Computed values

Compound  Symmetry  Method  Nearest neighbours (Cr–O) [Å]  Nearest neighbours (Fe–O) [Å]  Nearest neighbours (Ca–O) [Å]  Nearest neighbours (La–O) [Å]
CaLaFeCrO6  Pc  r2SCAN+U  1.88  1.98  2.38  2.41